First-principles data

Formula, Symmetry, Case, Functional, DOS within ~0.4 eV of E_F [states/eV per atom]
AuBa₆Pd₂Rh, R3, "neutral Pd vacancy (V_{Pd}) (next to 6 Ba and 1 Rh), calculated in a cell of 30 atoms", r2SCAN+SOC, 0.625